First-principles data

With r2SCAN, we obtain for Ni9HfSi2 (P4/mmm) a ρλ along the worst axis of 27.5 ×10⁻¹⁶ Ω m².
Calculations on Pd3Y4 (R-3m) with r2SCAN yield a N_4d(EF) of Y in states/(eV·Y atom) of 0.79 and a N_4d(EF) of Pd in states/(eV·Pd atom) of 0.17.
With r2SCAN+rVV10 with HSE06 band edges, we obtain for a film of Ti2InN (0001) on Nd2O2Te (103) (remark: this method failed a lab check: a barrier's change between two metals on one substrate; 4f levels left out) a ΦBn of 0.139 eV and a ΦBp of 2.03 eV.
With PBEsol, we obtain for Ga5InZn2Li2As8 (Pmm2) a G of 40 GPa and an E-modulus of 100 GPa.